Computed values

Q: What does DFT-PBE give for Co4HfSi4Zr in #12?
A: The unit-cell volume is 268.9 Å³ and the number of atoms in the cell is 20.

Task: estimate the rigid-ion Morse (force field) result for ZnSnO3 in R32.
Answer: unit-cell volume (hexagonal axes, Z = 6) 334.3 Å³ and volume per atom 11.14 Å³

Q: What does DFT-PBEsol give for MgLaCu2Ga2 in P-3m1?
A: The unit-cell volume (6 atoms) is 110.3 Å³ and the volume per atom is 18.38 Å³.

Task: estimate the hybrid DFT (HSE06) result for zincochromite (Cr2O4Zn).
Answer: unit-cell volume (Z = 8) 576.2 Å³

Task: estimate the DFT (r2SCAN) result for GeS4Si in #14.
Answer: unit-cell volume (48 atoms) 1332 Å³ and volume per atom 27.75 Å³

Q: What does r2SCAN+D3(BJ) give for PtSSe in #156?
A: The unit-cell volume is 237.8 Å³ and the number of atoms in the cell is 12.

Q: What does PET-MAD-S 1.6+D3(BJ) (machine-learned potential) give for Cl3FrTl in #225?
A: The unit-cell volume (40 atoms) is 1323 Å³ and the volume per atom is 33.09 Å³.

Q: What does DFT (LDA) give for As4CdHgSr4 in #8?
A: The unit-cell volume (20 atoms) is 541.6 Å³ and the volume per atom is 27.08 Å³.